Compound & Space group & Functional & Cell volume V [Å³] & Number of atoms in the cell \\
\hline
C5H8N4O4 & Cc & HSE06+D3(BJ) & 778.8 & 84 \\